Simulation summary

bcc elemental sodium by PW91 -> volume of the unit cell 72.78 Å³, number of atoms in the cell 2
Hf5Ag in P4/mmm by HSE06 -> unit cell volume (Z = 1) 131.5 Å³
tetragonal NiK2Sr2O2S2 in #139 by PBEsol -> volume of the conventional unit cell (Z = 2) 341.9 Å³, volume per atom 18.99 Å³
gamma-trigermanium tetranitride in #227 by rev-vdW-DF2 -> volume of the conventional unit cell 579.2 Å³, number of atoms in the cell 56, volume per atom 10.34 Å³
monoclinic TcHg4Cu8Si3Te8Se8 in #5 by r2SCAN+rVV10 -> cell volume (Z = 2) 1590 Å³
trigonal ScGaCu2O4 in #164 by PBEsol -> unit cell volume (8 atoms) 94.33 Å³
c-boron monophosphide by PBE -> unit cell volume (8 atoms) 93.99 Å³, volume per atom 11.75 Å³
In2Ga3P5 in Imm2 by PBE -> conventional cell volume 459.2 Å³, number of formula units Z 2
orthorhombic IrTiInO5 in #62 by r2SCAN+U -> unit-cell volume 359.0 Å³, number of formula units Z 4
cubic SrFeCmHfO6 in #216 by r2SCAN+U -> cell volume (40 atoms) 514.0 Å³, volume per atom 12.85 Å³
cubic Pt7Si in #225 by OFR2 -> unit-cell volume 475.1 Å³, number of formula units Z 4, volume per atom 14.85 Å³
C18H22Al2O4Se2 in P-1 by r2SCAN+D3(BJ) -> unit cell volume 514.7 Å³, number of atoms in the cell 48
monoclinic Sr2AsBr in #12 by PBEsol -> unit cell volume (Z = 2) 255.4 Å³
monoclinic Pt3Pd9Nb4 in #8 by PET-OMat-S (machine-learned potential) -> unit-cell volume (32 atoms) 502.9 Å³
hexagonal Au3La in #194 by r2SCAN+rVV10 -> unit-cell volume (Z = 2) 177.3 Å³
La3LuCu28O48 in Fm-3 by r2SCAN+U -> volume of the unit cell (Z = 4) 3088 Å³
SrCuS2O6 in P-1 by r2SCAN -> unit cell volume (Z = 4) 539.6 Å³, volume per atom 13.49 Å³
trigonal Zn2Ni3Ti in #164 by r2SCAN+rVV10 -> volume of the conventional unit cell 143.1 Å³, number of atoms in the cell 12
Cu2SnSiS4 in I-42m by HISS -> volume of the conventional unit cell 320.3 Å³, number of formula units Z 2, volume per atom 20.02 Å³
Sc4Sb3Se in Pmm2 by r2SCAN+SOC -> volume of the unit cell 197.9 Å³, number of atoms in the cell 8
orthorhombic Ni2IrNb3 in #51 by PBE -> unit-cell volume 181.3 Å³, number of atoms in the cell 12, volume per atom 15.11 Å³
CoPt2Ni9 in P4/mmm by EAM (force field) -> volume of the conventional unit cell (12 atoms) 135.2 Å³
La3Co4Si4 in Immm by r2SCAN -> volume of the conventional unit cell 403.0 Å³, number of formula units Z 2, volume per atom 18.32 Å³
orthorhombic Al3AgNiRh in #38 by BEEF-vdW -> conventional cell volume 169.7 Å³, number of atoms in the cell 12
orthorhombic Sn2SrBa3 in #72 by r2SCAN -> conventional cell volume 1066 Å³, number of formula units Z 4
orthorhombic AlLaSe2 in #26 by r2SCAN -> cell volume (Z = 2) 199.8 Å³
15R-carborundum by GFN1-xTB (tight binding) -> conventional cell volume (hexagonal axes, 30 atoms) 338.7 Å³
antifluorite dimagnesium silicide by PBEsol -> volume of the unit cell (Z = 4) 253.0 Å³, volume per atom 21.08 Å³
trigonal Hf4B2N3 in #164 by r2SCAN -> volume of the conventional unit cell 99.45 Å³, number of formula units Z 1
hexagonal nickel monoselenide by LDA -> cell volume (4 atoms) 57.24 Å³, volume per atom 14.31 Å³
alpha-germanium by RPBE -> volume of the conventional unit cell 197.1 Å³, number of atoms in the cell 8
trigonal ZnWO6Te in #143 by r2SCAN -> unit cell volume (Z = 1) 118.8 Å³